DFT results

DFT-r2SCAN gives Mn5Si (manganese silicide) in R32 (remark: another spin order may be lower) a M_tot of 17.34 μB per formula unit.